Calculated properties

| formula | symmetry | theory | remark | result |
|---|---|---|---|---|
| PbGd2I2 | P-3m1 | r²SCAN+rVV10 | - | cell volume V 181.8 Å³; number of atoms in the cell 5; volume per atom 36.37 Å³ |
| Rb$_2$CuBrCl$_2$I | Amm2, orthorhombic | GGA-PBEsol | not the ground state | volume of the conventional unit cell (Z = 2) 487.8 Å³ |